With PBEsol, we obtain for ScHf₂Fe₉ [R3̄m, No. 166] ([0001] axis strained uniaxially by -1.5%) a net magnetic moment μ of 1.1 μB/atom.

Calculations on YNiSb [F4̄3m, No. 216] with r2SCAN + SOC (remark: The undoped crystal's own electrons and holes change the coefficient by 10 μV/K or more up to 10¹⁹ per cm³ at 600 K and up to 10²⁰ at 900 K, and the second set's often at heavier doping and lower temperature too. Those values hang on the gap, and on giving electrons and holes the same relaxation time. HSE06 gives these bands a gap of 0.39 eV) yield a relaxation-time-normalized electrical conductivity of the undoped crystal at 300 K of 0.0042 ×10¹⁸ per Ω m s, a relaxation-time-normalized electrical conductivity of the undoped crystal at 600 K of 0.38 ×10¹⁸ per Ω m s and a relaxation-time-normalized electrical conductivity of the undoped crystal at 900 K of 2.1 ×10¹⁸ per Ω m s.

Calculations on Na₅InS₄ [P2₁/m, No. 11] with r²SCAN yield a bulk elastic modulus of 27 GPa.

With r²SCAN, we obtain for YPdCu₄ [P6̄m2, No. 187] an EFG tensor eigenvalue Vzz for Y of 9.61 ×10²¹ V/m², an EFG asymmetry parameter η at the Y site of 0.00, an EFG tensor eigenvalue Vzz for Pd of -5.11 ×10²¹ V/m², an EFG asymmetry parameter η at the Pd site of 0.00, an absolute value of eQV_zz/h at the palladium nucleus of 81.6 MHz and a max. NQR freq. (Pd) of 24.5 MHz.

With HSE06, we obtain for V₂Ga₃ [C2/m, No. 12] (same cell size and shape as V₂Al₃) (remark: without LO-TO splitting) a highest Γ-point phonon frequency of 302 cm-1.

Calculations on La2GeO4(CO3) [P-1] with HSE06 yield a calculated VBM–CBM gap of 6.2 eV.

With r2SCAN+U, we obtain for NaAgNpCl₆ [P3̄1c, No. 163] an EFG tensor eigenvalue Vzz for Cl of 6.62 ×10²¹ V/m², an EFG asymmetry parameter η at the Cl site of 0.72, an absolute value of eQV_zz/h at the chlorine nucleus of 13.1 MHz and a max. NQR freq. (Cl) of 7.08 MHz.

With r2SCAN+rVV10, we obtain for ordered Sn₀.₅Si₀.₅C [R3m, No. 160] a ρ of 5.219 g/cc, a mean NN distance of 1.822 angstrom, an a-axis length of 3.309 angstrom, a c of 17.19 angstrom and a mean bond length between the Sn site and its 3 nearest neighbours of 2.127 angstrom.